Calculated properties

Crystal & Symmetry & Functional & Result \\
\hline
Sr$_2$NiGa$_5$Si & Cmcm, No. 63 & DFT (r2SCAN) & unit-cell volume 723.6 Å³; number of formula units Z 4 \\
K$_4$Ca$_3$(CO$_3$)$_5$ & P$\bar{6}$2m, No. 189 & DFT (r2SCAN) & cell volume 409.3 Å³; number of atoms in the cell 27; volume per atom 15.16 Å³ \\
Ag2LuB6 & Cmmm & DFT-PBEsol & unit cell volume (Z = 2) 186.0 Å³; volume per atom 10.33 Å³ \\
PbSi3C2Ge2 & P3m1 & rev-vdW-DF2 & unit cell volume (8 atoms) 132.6 Å³ \\
TaRhPtZn & I$\bar{4}$m2, No. 119 & vdW-DF & unit cell volume 126.0 Å³; number of formula units Z 2 \\
HfNb$_3$P$_4$ & Pm$\bar{3}$m, No. 221 & PET-OMAD-S (machine-learned potential) & unit cell volume (Z = 1) 130.1 Å³ \\
Cd$_3$SnSi$_2$O$_8$ & C2/m, No. 12 & SevenNet-l3i5 (machine-learned potential) & unit cell volume (Z = 2) 420.0 Å³ \\
alpha-Al$_2$O$_3$ & - & DFT-PBEsol & unit cell volume (hexagonal axes) 257.1 Å³; number of atoms in the cell 30 \\
NdCuGa3 & I4mm & SevenNet-0 (machine-learned potential) & unit cell volume 189.9 Å³; number of atoms in the cell 10 \\
Sc$_2$PdSn$_2$ & C2/m, No. 12 & DFT (r2SCAN) & volume of the conventional unit cell 433.6 Å³; number of atoms in the cell 20; volume per atom 21.68 Å³ \\
HgZnSe$_2$ & P6$_3$mc, No. 186 & Stillinger-Weber (force field) & unit cell volume 202.2 Å³; number of formula units Z 2 \\
MgCd3Te4 & I-42m & DFT-PBEsol & unit cell volume 543.2 Å³; number of atoms in the cell 16 \\
Ti$_3$Hf$_2$CrN$_6$ & P$\bar{6}$, No. 174 & MACE-MPA-0 (machine-learned potential) & volume of the unit cell 133.4 Å³; number of formula units Z 1 \\
Pb$_2$ZnGe$_2$O$_7$ & P$\bar{4}$2$_1$m, No. 113 & MACE-MPA-0 (machine-learned potential) & cell volume V (24 atoms) 380.9 Å³ \\
La2YBi3 & I4/mmm & r²SCAN+rVV10 & cell volume V (Z = 2) 416.4 Å³ \\
MgGeP2 & Pna21 & DFT-PBE & unit cell volume (16 atoms) 362.5 Å³ \\
alpha-K$_2$CO$_3$ & - & DFT (r2SCAN) & volume of the conventional unit cell 194.9 Å³; number of atoms in the cell 12 \\
MnAsSe$_4$ & P$\bar{1}$, No. 2 & rev-vdW-DF2 & unit-cell volume 130.9 Å³; number of formula units Z 1; volume per atom 21.81 Å³ \\
cubic BaTiO3 & Pm-3m & DFT-PBE & volume of the conventional unit cell 65.04 Å³; number of atoms in the cell 5 \\
Na$_3$Cl$_2$Br & P$\bar{3}$m1, No. 164 & DFT (r2SCAN) & unit cell volume 139.0 Å³; number of formula units Z 1 \\
BiAlTeCl4 & I-4 & r²SCAN+rVV10 & unit cell volume (56 atoms) 1709 Å³ \\
K$_3$Ta$_2$BS$_{11}$ & Cc, No. 9 & r²SCAN+rVV10 & cell volume V (Z = 4) 1641 Å³; volume per atom 24.13 Å³ \\
InAl$_2$N$_3$ & Cc, No. 9 & DFT-PBEsol & cell volume (Z = 4) 286.1 Å³ \\
boehmite (HAlO$_2$) & Cmc2$_1$, No. 36 & rVV10 & volume of the conventional unit cell 132.0 Å³; number of formula units Z 4 \\
MgZnSi$_2$As$_4$ & I$\bar{4}$, No. 82 & hybrid DFT (HSE06) & unit cell volume 361.0 Å³; number of formula units Z 2 \\
Sn$_2$Ge$_2$SSe$_2$Te & Pmm2, No. 25 & r²SCAN+SOC & unit cell volume 211.8 Å³; number of formula units Z 1; volume per atom 26.48 Å³ \\
In2Al3GaAs4P2 & Cm & r²SCAN+D3(BJ) & volume of the conventional unit cell (24 atoms) 563.1 Å³ \\
ZrMoN$_2$ & P$\bar{6}$m2, No. 187 & PET-MAD-S 1.6 (machine-learned potential) & unit cell volume (4 atoms) 43.36 Å³; volume per atom 10.84 Å³ \\
Sn$_2$Sb$_2$O$_7$ & C2/m, No. 12 & DFT (LDA) & conventional cell volume 287.5 Å³; number of formula units Z 2; volume per atom 13.07 Å³ \\
MgGe2Sn2O5 & Cm & DFT-PBEsol & cell volume V 322.7 Å³; number of formula units Z 2; volume per atom 16.13 Å³ \\
NaNbO$_2$F$_2$ & P2$_1$/c, No. 14 & r²SCAN+rVV10 & unit-cell volume 310.8 Å³; number of atoms in the cell 24 \\
TlGaO$_2$ & I$\bar{4}$2d, No. 122 & r²SCAN+rVV10 & unit-cell volume 252.3 Å³; number of atoms in the cell 16 \\